Computed values

[r²SCAN+SOC] Zr4CN3 in R-3m, at a pressure of 9 GPa: V/N = 11.9 Å³ per atom